DFT results

When rubidium tellurate (Rb<sub>2</sub>TeO<sub>4</sub>) (I4/mmm) is calculated with r2SCAN+D3(BJ), the calculated minimum vertical band gap is 2.716 eV.